First-principles data

When Sr₂Ir [C2/m, no. 12] is calculated with r²SCAN-L, the unit-cell volume is 384.3 Å³ and the number of formula units Z is 4.
We ran DFT (PBEsol) on Ba₂AgP [R3m, no. 160] and found that its cell volume V (hexagonal axes, 12 atoms) is 436.3 Å³.
We ran r2SCAN meta-GGA on Hf₅N₄ [I4/m, no. 87] and found that its unit cell volume is 230.9 Å³ and its number of atoms in the cell is 18.
When BaCaNH [P6₃mc, no. 186] is calculated with r2SCAN meta-GGA, the conventional cell volume is 154.7 Å³ and the number of atoms in the cell is 8.